Calculated properties

MgRh2Sn2 in P4/mbm | r2SCAN | absorption of a small sphere in water (400 to 700 nm): 17 μm²/μm³ | absorption of a small sphere in water (700 to 1350 nm): 5.9 μm²/μm³
cerium gallate (CeGaO3) in Pnma | r2SCAN+U shifted to the HSE06 gap | refractive index at long wavelengths: 2.03 | electronic permittivity: 4.14 | refractive index at 589 nm: 2.07 | birefringence at long wavelengths: 0.029 | birefringence at 589 nm: 0.032 | Abbe number: 42